First-principles data

DFT (r2SCAN) gives Sc2Mg3Zr2 (Cmmm) a color coordinate L* of 86, a CIELAB a* of 1, a CIE b* of 0.00 and a chroma C* of 1.
DFT (r2SCAN) gives LaPd5Sb2 (Immm) a color coordinate L* of 75, a CIELAB a* of 2, a CIE b* of 5 and a chroma C* of 5.
DFT (r2SCAN) predicts that La8Si5Bi (I-4) has a color coordinate L* of 72, a CIELAB a* of 0.00, a CIE b* of -1 and a chroma C* of 1.
DFT (r2SCAN) predicts that BaAuInGe2 (I4mm) has a color coordinate L* of 79, a CIELAB a* of -1, a CIE b* of 8 and a chroma C* of 8.
DFT (r2SCAN) predicts that LaRh2Ga5 (Immm) has a color coordinate L* of 79, a CIELAB a* of -1, a CIE b* of 8 and a chroma C* of 8.
DFT (r2SCAN) gives Ca3NiZn3 (C2/m) a color coordinate L* of 84, a CIELAB a* of -2, a CIE b* of 3 and a chroma C* of 3.
DFT (r2SCAN) gives Rb3Sr(BO3)2 (P-3m1) a color coordinate L* of 23, a CIELAB a* of -2, a CIE b* of -6 and a chroma C* of 6.
DFT (r2SCAN) gives B2 ScZn (Pm-3m) a color coordinate L* of 75, a CIELAB a* of 0.00, a CIE b* of 3 and a chroma C* of 3.
DFT (r2SCAN) predicts that MgPd3Zn2 (P4/mmm) has a color coordinate L* of 80, a CIELAB a* of 2, a CIE b* of 6 and a chroma C* of 7.
DFT (r2SCAN) predicts that CaFeAl9 (P63/mmc) has a color coordinate L* of 84, a CIELAB a* of 0.00, a CIE b* of -3 and a chroma C* of 3.
DFT (r2SCAN) gives Y4Rh3Ir (P4/mmm) a color coordinate L* of 74, a CIE b* of 18 and a chroma C* of 19.
DFT (r2SCAN) predicts that ScZrAuIn (P4mm) has a color coordinate L* of 73, a CIELAB a* of 2, a CIE b* of 2 and a chroma C* of 3.